With r2SCAN, we obtain for MgY₄O₄S₃ (space group R3̄m) a formation enthalpy of -3.21 eV atom⁻¹. Calculations on Sc₂ClF₅ (space group Amm2) with r2SCAN+rVV10 yield a formation enthalpy of -3.95 eV atom⁻¹. Calculations on IrHfGe (space group Pnma) with r2SCAN yield a formation enthalpy of -0.87 eV atom⁻¹. Calculations on Ag₃Zr₂ (space group I4/mmm) (spin-unpolarized) with r2SCAN yield a formation enthalpy of 0.00 eV atom⁻¹.